| Crystal | Space group | Method | Remark | Result |
|---|---|---|---|---|
| orthorhombic MgZrTiO₅ | Cmc2₁, orthorhombic | r2SCAN+D3(BJ)-ATM | - | unit-cell volume 394.3 Å³; number of atoms in the cell 32 |
| orthorhombic CrSiO₄ | Cmmm, orthorhombic | MACE-MPA-0 (machine-learned potential) | - | unit-cell volume (12 atoms) 108.6 Å³; volume per atom 9.046 Å³ |
| orthorhombic Ru₃Co | Pmm2, orthorhombic | LAK | doubtful | unit-cell volume 54.33 Å³; number of formula units Z 1 |
| hexagonal Sb2Te | P-3m1 | r2SCAN+rVV10 | - | unit-cell volume (9 atoms) 287.1 Å³ |
| hexagonal NbNi₃ | P6₃/mmc, hexagonal | r2SCAN meta-GGA | - | unit-cell volume (8 atoms) 96.24 Å³ |
| monoclinic Li₂SrCaMg₂Si₂N₆ | C2, monoclinic | PET-MAD-S 1.6 (machine-learned potential) | - | unit-cell volume 335.3 Å³; number of formula units Z 2 |
| tetragonal Ge₄SSe₂Te | P4/mmm, tetragonal | BLYP | - | unit-cell volume 207.7 Å³; number of atoms in the cell 8 |
| LuBSe3 | R-3c | WC | - | unit-cell volume (hexagonal axes) 712.1 Å³; number of atoms in the cell 30 |
| rhombohedral Ba₃Be₃As₂PH₃ | R3, rhombohedral | HSE06 hybrid DFT | - | unit-cell volume (hexagonal axes) 643.6 Å³; number of formula units Z 3 |
| tetragonal CdSnP₂ | P4̄m2, tetragonal | SevenNet-0 (machine-learned potential) | - | unit-cell volume 105.4 Å³; number of formula units Z 1 |
| ZnSe | - | PBE+U | - | unit-cell volume 185.3 Å³; number of formula units Z 4 |
| tetragonal ordered In₀.₇₅Al₀.₂₅P | I4̄2m, tetragonal | SevenNet-l3i5 (machine-learned potential) | - | unit-cell volume 801.9 Å³; number of atoms in the cell 32 |
| monoclinic NbIr₂B₂ | Cc, monoclinic | DFT (PBE) | - | unit-cell volume 233.8 Å³; number of formula units Z 4 |
| tetragonal PtS | P4₂/mmc, tetragonal | TPSS | - | unit-cell volume (4 atoms) 75.70 Å³ |
| tetragonal TiTa₂V₆ | I4₁/amd, tetragonal | DFT (PBE) | - | unit-cell volume (36 atoms) 541.1 Å³ |
| WMoS2Se2 | Pm | PBE+D3(BJ) | - | unit-cell volume 110.5 Å³; number of formula units Z 1; volume per atom 18.42 Å³ |
| rhombohedral MgAs₂Te₂Se₂ | R3̄m, rhombohedral | vdW-DF-cx | - | unit-cell volume (hexagonal axes, Z = 3) 518.5 Å³; volume per atom 24.69 Å³ |
| cubic Mg₂C | Fm3̄m, cubic | r2SCAN+rVV10 | - | unit-cell volume 158.1 Å³; number of atoms in the cell 12 |
| Sc2HfN3 | P-3m1 | r2SCAN meta-GGA | - | unit-cell volume 68.64 Å³; number of atoms in the cell 6 |
| rutile MnF₂ | P4₂/mnm, tetragonal | MACE-MPA-0 (machine-learned potential) | not the ground state | unit-cell volume (Z = 2) 83.64 Å³; volume per atom 13.94 Å³ |
| orthorhombic Zn₂Ni₂TiSiO₈ | Imm2, orthorhombic | r2SCAN+rVV10 | - | unit-cell volume 277.6 Å³; number of formula units Z 2 |
| tetragonal Au₂CdSiTe₄ | I4̄2m, tetragonal | r2SCAN meta-GGA | - | unit-cell volume (16 atoms) 494.5 Å³ |
| Au3In | Pmmn | MS0 | - | unit-cell volume (8 atoms) 141.5 Å³ |
| monoclinic Ba₄SiGeO₄Se₄ | Pm, monoclinic | r2SCAN+rVV10 | - | unit-cell volume 323.4 Å³; number of atoms in the cell 14; volume per atom 23.10 Å³ |
| hexagonal ZrTaNi₆ | P6̄m2, hexagonal | r2SCAN meta-GGA | - | unit-cell volume 98.88 Å³; number of atoms in the cell 8 |
| cubic Li₂AgBi | Fm3̄m, cubic | DFT-LDA | - | unit-cell volume (Z = 4) 274.7 Å³ |
| C11H7N | P21 | PET-MAD-S 1.6+D3(BJ) (machine-learned potential) | - | unit-cell volume 381.7 Å³; number of formula units Z 2 |
| CuPt-ordered GaAlAs₂ | R3m, rhombohedral | PBE+D3(BJ) | - | unit-cell volume (hexagonal axes) 279.3 Å³; number of formula units Z 3 |
| trigonal Ga₂AlN₂Sb | P3m1, trigonal | DFT (PBEsol) | - | unit-cell volume 94.10 Å³; number of formula units Z 1 |
| AgAuS | Pbcm | r2SCAN+rVV10 | - | unit-cell volume 261.0 Å³; number of atoms in the cell 12 |
| monoclinic BaAu₂As₂ | P2₁/m, monoclinic | PET-OMat-S (machine-learned potential) | - | unit-cell volume (10 atoms) 238.1 Å³ |
| Cs2KMoBr3F3 | Fmm2 | HSE06 hybrid DFT | - | unit-cell volume (40 atoms) 1176 Å³; volume per atom 29.41 Å³ |